First-principles data

r2SCAN meta-GGA run on amorphous Co83Zr17 (remark: a learned potential made the glass) finished: mass density ρ_m = 8.392 g/cm^3, ΔE_f = -0.019 eV atom⁻¹
r2SCAN+rVV10 with HSE06 band edges run on Pm-3m SrHg(110) on R-3m BaSiF6(11-20) (remark: this method failed a lab check: a barrier's change between two metals on one substrate) finished: Schottky barrier Φ_n = 2.36 eV, Schottky barrier Φ_p = 7.95 eV
r2SCAN+rVV10 run on orthorhombic KPS4Sr in Pnma, no. 62 finished: vibrational free energy at 50 K = 40 meV/atom, vibrational free energy at 100 K = 35 meV/atom, vibrational free energy at 200 K = 16 meV/atom, vibrational free energy at 298 K = -13 meV/atom, vibrational free energy at 600 K = -143 meV/atom, vibrational free energy at 1000 K = -373 meV/atom
r2SCAN meta-GGA run on orthorhombic AsP4Zr5 in Immm, no. 71 finished: Zr–P nearest-neighbor distance = 2.61 Å, Zr–As nearest-neighbor distance = 2.66 Å
r2SCAN meta-GGA run on tetragonal Ag6BaP2 in P4/mmm, no. 123 finished: mean Bader atomic volume of barium = 26.4 Å3, mean Bader atomic volume of silver = 18.2 Å3, mean Bader atomic volume of phosphorus = 23.2 Å3
r2SCAN with HSE06's shift run on amorphous Hf66Zr26La8 oxide (remark: a learned potential made the glass) finished: calculated Tauc gap = 5.388 eV, n (λ = 633 nm) = 2.103
r2SCAN meta-GGA run on orthorhombic AgCaZn10 in Pmmm, no. 47 finished: shortest Zn–Zn bond length = 2.51 Å, Ag–Zn nearest-neighbor distance = 2.77 Å, Ca–Zn nearest-neighbor distance = 3.09 Å
r2SCAN+U+rVV10 run on monoclinic Cl6CoCs4 in Cc, no. 9 finished: convex hull distance ΔE_hull = 66 meV/atom, mass per unit volume = 3.31 g/cm^3
HSE06 hybrid DFT run on amorphous Sn33.33O66.67 (at.%), Cu atom occupying a Sn site (Cu_Sn) (remark: this method missed its lab check; a learned potential made the glass; only 3 of 6 sites gave a value) finished: standard deviation over sites of the vertical charge transition level above the VBM, charge -1 to 0 = 0.12 eV
r2SCAN meta-GGA run on orthorhombic B2NbTa in Amm2, no. 38 finished: volume-normalised absorption cross-section of a small spherical particle in water over 400–700 nm = 15 μm²/μm³, volume-normalised absorption cross-section of a small spherical particle in water over 700–1350 nm = 4.6 μm²/μm³
DFT (PBEsol) run on orthorhombic In5Rh3SiTe (111) surface in Fmm2, no. 42 finished: surface energy per unit area = 1.0 J/m²
r2SCAN with spin–orbit coupling run on tetragonal Ag2CdSiTe4 in I-42m, no. 121, CB electrons (remark: The undoped crystal's own electrons and holes change the coefficient by 10 μV/K or more up to 10¹⁸ per cm³ at 900 K, and the second set's often at heavier doping and lower temperature too. Those values hang on the gap, and on giving electrons and holes the same relaxation time. r2SCAN usually makes a gap too narrow. HSE06 gives these bands a gap of 0.90 eV) finished: peak τ-scaled power factor σS²/τ at 300 K = 4.1 ×10¹⁰ W/(m K² s), peak τ-scaled power factor σS²/τ at 600 K = 14 ×10¹⁰ W/(m K² s), peak τ-scaled power factor σS²/τ at 900 K = 26 ×10¹⁰ W/(m K² s)
r2SCAN shifted to the HSE06 gap run on orthorhombic CaGa2Se4 in Fddd, no. 70 finished: real part of the refractive index for E ∥ a at 589 nm = 2.78, index of refraction along b at a wavelength of 589 nm = 2.58, c-axis refractive index at 589 nm = 2.53
r2SCAN+rVV10 run on CuAu(101)/GeO2(110) (rutile type) (remark: this method failed a lab check: a work of adhesion's change between two substrates) finished: work of separation W_sep = 0.97 J/m², work of adhesion (capped at twice the metal surface energy) = 0.97 J/m², Young contact angle θ_Y = 108 °
r2SCAN meta-GGA run on C54 Si2Ti in Fddd, no. 70, O_i diffusion finished: E_m along [1 0 0] = 0.48 eV, 3D migration energy E_m (upper bound) = 0.52 eV
BEEF-vdW run on orthorhombic B2FeNi2Pd in Fmm2, no. 42 finished: density of states within about 0.4 eV of the Fermi energy = 0.752 states/eV per atom, spin polarization around the Fermi energy = -33.01 %, largest single-site spin moment (m_max) = 2.197 μ_B